When C11b tungsten disilicide is calculated with BLYP, the energy of formation is 0.0 eV/atom. As measured, it has a formation enthalpy of -92 kJ/mol (MoSi2-type, C11b, 298 K). When triclinic MnPO3F·2H2O (P-1, #2) is calculated with r2SCAN+U+rVV10, the field gradient Vzz (F) is 16.5 ×10²¹ V/m² and the field gradient's asymmetry (F) is 0.01. We ran r2SCAN meta-GGA on monoclinic EuYF5 (C2/c, #15) and found that its calculated band gap is 1.3 eV. We ran r2SCAN meta-GGA on tetragonal ScZr2Pt2 (P4/mbm, #127) and found that its volume is 20 Å³/atom. We ran r2SCAN meta-GGA on rhombohedral Ag3Cu3Sn2 (R3m, #160) (pressure: 6 GPa) and found that its volume is 16 Å³/atom. We ran r2SCAN meta-GGA on a cubic TbIrGa3(110) slab (Pm-3m, #221) and found that its surface energy is 1.2 J/m2. When Sc5RuIn4 (P4/mmm) is calculated with r2SCAN meta-GGA, the unscreened plasma energy of free electrons is 3.57 eV, the least unscreened plasma energy over polarisations is 3.11 eV, the lowest plasmon is 12.80 eV, the sunlight absorbed by an opaque piece is 46 %, the daylight through a 10 nm film is 23 % and the width of hyperbolic range is 0.00 eV. When I-copper tungsten sulfide (I-42m, #121) is calculated with r2SCAN+rVV10 and r2SCAN, the electron Frohlich coupling is 0.167, the electron polaron binding is 8.3 meV, the electron polaron mass is 1.3 m_e, the hole Frohlich coupling is 0.147, the hole polaron binding is 7.3 meV and the hole polaron mass is 1.1 m_e. We ran r2SCAN+U on triclinic Cu2NiTaO6 (P1, #1) and found that its electron mass (along c) is 2.1 m_e, its electron mass (at 13° from the normal to the bc plane) is 22 m_e and its electron mass (at 21° from the normal to the ac plane) is 30 m_e. When Zr2TaSiC4 (P3m1) (-1.5% biaxial strain in the (11-20) plane) is calculated with r2SCAN meta-GGA (remark: without LO-TO splitting), the top optical phonon is 761 cm-1. We ran r2SCAN+U+rVV10 on monoclinic Cr(BF4)2 (C2/m, #12) and found that its volume is 11 Å³/atom. We ran vdW-DF2 on monoclinic Mg2HgZnTeS3 (Cm, #8) and found that its calculated band gap is 0.9 eV.